CdGa2SiAs4 (I-42m, No. 121) was studied in MACE-MPA-0 (machine-learned potential), where its conventional cell volume (Z = 2) equals 389.3 Å³ and its volume per atom equals 24.33 Å³. ScNbCo4 (F-43m, No. 216) was studied in optPBE-vdW, where its unit cell volume equals 311.5 Å³ and its number of atoms in the cell equals 24.